Simulation summary

| formula | space group | functional | result |
|---|---|---|---|
| tulameenite (FePt2Cu) | - | r2SCAN+rVV10 | unit-cell volume (4 atoms) 54.12 Å³ |
| GaAl2PAs2 | Imm2 | revPBE+D3(BJ) | conventional cell volume (12 atoms) 257.4 Å³ |
| ilmenite-type MnGeO3 | R-3 | r2SCAN+U+rVV10 | volume of the unit cell (hexagonal axes, Z = 6) 311.7 Å³ |
| A15 Zr3Au | - | EAM (force field) | unit cell volume (Z = 2) 183.9 Å³ |
| In4P2AsSb | Cm | MACE-MPA-0 (machine-learned potential) | cell volume V 472.1 Å³; number of atoms in the cell 16 |
| Y2C electride | R-3m | r2SCAN+D4 | cell volume V (hexagonal axes) 206.9 Å³; number of formula units Z 3 |
| NiHf3S6 | P31m | r2SCAN | unit cell volume (10 atoms) 199.5 Å³ |
| TmPt3 | Pm-3m | LAK | conventional cell volume 69.88 Å³; number of formula units Z 1 |
| YPd6Hg5 | Cmmm | r2SCAN | volume of the conventional unit cell (24 atoms) 430.8 Å³ |
| Hg2PdF4 | Immm | optB86b-vdW | conventional cell volume (Z = 2) 253.4 Å³; volume per atom 18.10 Å³ |
| IrPtGe | P-62m | HSE06 | unit-cell volume 134.7 Å³; number of atoms in the cell 9 |
| Al3SbAs2 | Imm2 | PBEsol | unit cell volume (12 atoms) 298.8 Å³ |
| strontium selenate (SrSeO4) | Cmcm | r2SCAN+D3(BJ)-ATM | unit cell volume 375.3 Å³; number of atoms in the cell 24 |
| TlCu2O2 | Imma | r2SCAN+U | conventional cell volume 301.4 Å³; number of atoms in the cell 20 |
| Ba2BiAsO6 | Fm-3m | rMS-RPBEl | unit-cell volume (Z = 4) 598.2 Å³; volume per atom 14.96 Å³ |
| YRu2Si2 | I4/mmm | r2SCAN | unit cell volume (10 atoms) 165.5 Å³ |